Within r2SCAN+rVV10, TiNbS4 (P2/m, No. 10) is found to have a ΔE_hull of 33 meV atom⁻¹, a crystal binding energy relative to isolated atoms of 5.34 eV per atom, a DOS(EF) of 0.38 per eV per atom, a bare linear specific-heat coefficient γb of 5.34 mJ/(mol K²) and a crystal density of 3.74 g/cm³.
C15b PrMgNi4 was studied in r2SCAN meta-GGA, where its ΔE_hull equals 0.0 meV atom⁻¹, its DOS(EF) equals 0.56 per eV per atom, its bare linear specific-heat coefficient γb equals 7.98 mJ/(mol K²), its crystal density equals 7.56 g/cm³ and its total moment (4f moments not included) equals 0.68 μB per formula unit.
Within r2SCAN meta-GGA, BaCaGaGeN (P2_1/m, No. 11) is found to have a ΔE_hull of 61 meV atom⁻¹, a crystal binding energy relative to isolated atoms of 3.88 eV per atom, a DOS(EF) of 0.016 per eV per atom, a bare linear specific-heat coefficient γb of 0.20 mJ/(mol K²) and a crystal density of 4.77 g/cm³.
Within r2SCAN+rVV10, Rb4Sc3PaSe8 (R-3m) is found to have a ΔE_hull of 20 meV atom⁻¹, a crystal binding energy relative to isolated atoms of 4.55 eV per atom, a DOS(EF) of 0.58 per eV per atom, a bare linear specific-heat coefficient γb of 21.9 mJ/(mol K²), a crystal density of 4.94 g/cm³ and a formation energy E_f calculated with spin–orbit coupling (SOC) of -1.772 eV per atom.
Within r2SCAN meta-GGA, Ca3Fe2Ge4 (C2/m, No. 12) is found to have a ΔE_hull of 81 meV atom⁻¹, a crystal binding energy relative to isolated atoms of 3.91 eV per atom, a DOS(EF) of 0.33 per eV per atom, a bare linear specific-heat coefficient γb of 7.02 mJ/(mol K²) and a crystal density of 4.67 g/cm³.
Sr2CaRh4As3 (P-4m2) was studied in r2SCAN meta-GGA, where its ΔE_hull equals 87 meV atom⁻¹, its crystal binding energy relative to isolated atoms equals 4.43 eV per atom, its DOS(EF) equals 0.40 per eV per atom, its bare linear specific-heat coefficient γb equals 9.4 mJ/(mol K²) and its crystal density equals 7.23 g/cm³.
ScIrAl5 (P4/mmm, No. 123) was studied in r2SCAN meta-GGA, where its ΔE_hull equals 7 meV atom⁻¹, its crystal binding energy relative to isolated atoms equals 4.85 eV per atom, its DOS(EF) equals 0.27 per eV per atom, its bare linear specific-heat coefficient γb equals 4.48 mJ/(mol K²), its crystal density equals 5.19 g/cm³ and its formation energy E_f calculated with spin–orbit coupling (SOC) equals -0.683 eV per atom.
Within r2SCAN meta-GGA, Ti5TaO12 (C2/m) is found to have a ΔE_hull of 6 meV atom⁻¹, a crystal binding energy relative to isolated atoms of 6.91 eV per atom, a DOS(EF) of 0.36 per eV per atom, a bare linear specific-heat coefficient γb of 15.1 mJ/(mol K²), a crystal density of 5.29 g/cm³ and a formation energy E_f calculated with spin–orbit coupling (SOC) of -3.268 eV per atom.
La2MgAu4Sn3 (P-4m2, No. 115) was studied in r2SCAN meta-GGA, where its ΔE_hull equals 15 meV atom⁻¹, its crystal binding energy relative to isolated atoms equals 4.03 eV per atom, its DOS(EF) equals 0.34 per eV per atom, its bare linear specific-heat coefficient γb equals 8.1 mJ/(mol K²), its crystal density equals 10.05 g/cm³ and its formation energy E_f calculated with spin–orbit coupling (SOC) equals -0.745 eV per atom.
Within r2SCAN meta-GGA, Pd6CuAg (P4/mmm, No. 123) is found to have a ΔE_hull of 7 meV atom⁻¹, a crystal binding energy relative to isolated atoms of 3.96 eV per atom, a DOS(EF) of 1.09 per eV per atom, a bare linear specific-heat coefficient γb of 20.56 mJ/(mol K²) and a crystal density of 11.37 g/cm³.
Within r2SCAN meta-GGA, Cu5Au3Zn3 (Cm, No. 8) is found to have a ΔE_hull of 67 meV atom⁻¹, a crystal binding energy relative to isolated atoms of 3.17 eV per atom, a DOS(EF) of 0.27 per eV per atom, a bare linear specific-heat coefficient γb of 6.9 mJ/(mol K²), a crystal density of 11.74 g/cm³ and a formation energy E_f calculated with spin–orbit coupling (SOC) of -0.075 eV per atom.
Within r2SCAN+rVV10, Sr2Ni3 (P-3m1, No. 164) is found to have a ΔE_hull of 0.0 meV atom⁻¹, a crystal binding energy relative to isolated atoms of 3.75 eV per atom, a DOS(EF) of 0.64 per eV per atom, a bare linear specific-heat coefficient γb of 7.55 mJ/(mol K²) and a crystal density of 4.74 g/cm³.
Mn3N (Amm2) was studied in r2SCAN meta-GGA, where its ΔE_hull equals 57 meV atom⁻¹, its crystal binding energy relative to isolated atoms equals 3.94 eV per atom, its DOS(EF) equals 0.34 per eV per atom, its bare linear specific-heat coefficient γb equals 3.24 mJ/(mol K²) and its crystal density equals 6.18 g/cm³.
MgAuAl2 (Cmcm, No. 63) was studied in r2SCAN meta-GGA, where its ΔE_hull equals 0.0 meV atom⁻¹, its crystal binding energy relative to isolated atoms equals 3.48 eV per atom, its DOS(EF) equals 0.31 per eV per atom, its bare linear specific-heat coefficient γb equals 2.92 mJ/(mol K²), its crystal density equals 6.37 g/cm³ and its formation energy E_f calculated with spin–orbit coupling (SOC) equals -0.428 eV per atom.
Within r2SCAN meta-GGA, In5Ga6Sn (C2/m, No. 12) is found to have a ΔE_hull of 122 meV atom⁻¹, a crystal binding energy relative to isolated atoms of 2.57 eV per atom, a DOS(EF) of 0.39 per eV per atom, a bare linear specific-heat coefficient γb of 11.0 mJ/(mol K²), a crystal density of 6.88 g/cm³ and a formation energy E_f calculated with spin–orbit coupling (SOC) of 0.122 eV per atom.
V10Ge3Si3 (Fmm2, No. 42) was studied in r2SCAN meta-GGA, where its ΔE_hull equals 37 meV atom⁻¹, its crystal binding energy relative to isolated atoms equals 5.02 eV per atom, its DOS(EF) equals 0.39 per eV per atom, its bare linear specific-heat coefficient γb equals 14.7 mJ/(mol K²) and its crystal density equals 6.31 g/cm³.
VMo2Te6 (C2/m, No. 12) was studied in r2SCAN+rVV10, where its ΔE_hull equals 81 meV atom⁻¹, its crystal binding energy relative to isolated atoms equals 3.86 eV per atom, its DOS(EF) equals 0.37 per eV per atom, its bare linear specific-heat coefficient γb equals 7.74 mJ/(mol K²), its crystal density equals 7.10 g/cm³ and its formation energy E_f calculated with spin–orbit coupling (SOC) equals -0.303 eV per atom.
Th5Sb4As (R-3m, No. 166) was studied in r2SCAN+rVV10, where its ΔE_hull equals 8 meV atom⁻¹, its crystal binding energy relative to isolated atoms equals 5.78 eV per atom, its DOS(EF) equals 0.71 per eV per atom, its bare linear specific-heat coefficient γb equals 16.7 mJ/(mol K²), its crystal density equals 9.24 g/cm³ and its formation energy E_f calculated with spin–orbit coupling (SOC) equals -1.185 eV per atom.
orthorhombic perovskite lanthanum manganite (LaMnO3) was studied in r2SCAN+U, where its ΔE_hull equals 0.0 meV atom⁻¹, its DOS(EF) equals 0.09 per eV per atom, its bare linear specific-heat coefficient γb equals 1.10 mJ/(mol K²) and its crystal density equals 6.62 g/cm³. In experiments on it, the density is 6.89 g/cm³ (pseudocubic distorted perovskite, calculated from crystal structure).
CrTiSe3 (P2_1/m, No. 11) was studied in r2SCAN meta-GGA, where its ΔE_hull equals 3 meV atom⁻¹, its crystal binding energy relative to isolated atoms equals 4.25 eV per atom, its DOS(EF) equals 0.20 per eV per atom, its bare linear specific-heat coefficient γb equals 2.35 mJ/(mol K²) and its crystal density equals 5.37 g/cm³.
Y6Ir5Ag (Immm, No. 71) was studied in r2SCAN meta-GGA, where its ΔE_hull equals 7 meV atom⁻¹, its crystal binding energy relative to isolated atoms equals 6.06 eV per atom, its DOS(EF) equals 0.42 per eV per atom, its bare linear specific-heat coefficient γb equals 11.8 mJ/(mol K²), its crystal density equals 10.86 g/cm³ and its formation energy E_f calculated with spin–orbit coupling (SOC) equals -0.771 eV per atom.
Within r2SCAN meta-GGA, Mg5InSn3 (P63/mcm) is found to have a ΔE_hull of 132 meV atom⁻¹, a crystal binding energy relative to isolated atoms of 2.39 eV per atom, a DOS(EF) of 0.36 per eV per atom, a bare linear specific-heat coefficient γb of 7.65 mJ/(mol K²), a crystal density of 4.70 g/cm³ and a formation energy E_f calculated with spin–orbit coupling (SOC) of -0.086 eV per atom.
Within r2SCAN meta-GGA, MAX-phase Mo2GaC is found to have a ΔE_hull of 46 meV atom⁻¹, a crystal binding energy relative to isolated atoms of 5.55 eV per atom, a DOS(EF) of 0.54 per eV per atom, a bare linear specific-heat coefficient γb of 5.12 mJ/(mol K²) and a crystal density of 8.58 g/cm³. Experiment gives Mo2GaC (P63/mmc) a density of 8.79 g/cm³ (theoretical density from lattice parameters).
Ti4GaSb (P4/mcc, No. 124) was studied in r2SCAN meta-GGA, where its ΔE_hull equals 192 meV atom⁻¹, its crystal binding energy relative to isolated atoms equals 4.35 eV per atom, its DOS(EF) equals 0.55 per eV per atom, its bare linear specific-heat coefficient γb equals 7.80 mJ/(mol K²), its crystal density equals 5.91 g/cm³ and its formation energy E_f calculated with spin–orbit coupling (SOC) equals -0.334 eV per atom.